Task: estimate the HSE06+D3(BJ) result for SbI2 [C2/m].
Answer: volume of the unit cell (12 atoms) 439.6 Å³

Task: estimate the MACE-MPA-0 (machine-learned potential) result for Ca2TeSe [P4/nmm].
Answer: cell volume 476.0 Å³ and number of atoms in the cell 16